r2SCAN+rVV10 predicts that the (331) Au1 Bi1 Ca1 Sr1 surface (space group F-43m) (terminated by a half layer of Au, with Sr beneath, from the bulk band edges) has a surface electron affinity of 2.60 eV.